β-Si3N4, migration of the Mg interstitial, charge state +2 | HSE06 (remark: this method missed its lab check) | diffusion barrier along [0 0 1]: 0.10 eV
GeO2, V migration by the interstitial mechanism, α-quartz, charge +2, unpaired electrons: 3 | HSE06 (remark: this method missed its lab check) | diffusion barrier along [0 0 1]: 0.29 eV
anatase TiO2 [I4_1/amd], migration of the S interstitial, charge state +2 | HSE06 | 3D migration barrier: 1.07 eV
AlN [P63mc], Ge migration by the interstitial mechanism, wurtzite, charge 0 | HSE06 | migration energy for two-dimensional diffusion in the (0 0 1) plane: 1.13 eV
CdTe, migration of the N interstitial, charge state 0, unpaired electrons: 1 | RPA+ on HSE06's orbitals (remark: The search reached its limit of time before it had tried every likely hop, so a lower path is likelier than usual; this method missed its lab check) | 3D migration barrier: 0.92 eV
MgF2 [I41/amd], F migration by the interstitial mechanism, charge: -1, path: the easiest | HSE06 on a learned potential's paths | activation barrier for hopping: 0.08 eV
ordered zinc blende SiGe, migration of the Cu interstitial, charge state 0, unpaired electrons: 1 | RPA+ on r²SCAN's orbitals (remark: At the lowest form or the saddle a carrier is only weakly bound, and spreads over much of the supercell; The lowest form's or the saddle's largest moves, in the smaller cell and then in HSE06, add up to over 0.8 Å, so HSE06's value is less sure; r2SCAN's gap at that k-point is only 0.16 eV in one structure, and the RPA is unsure at small gaps; The program warned of lost_moment) | 3D migration barrier: 0.32 eV
InP, vacancy-assisted diffusion of substitutional Sn on In sites, charge state -2 | HSE06 | 3D migration barrier: 2.09 eV | highest transition-state energy among solute hops: 2.09 eV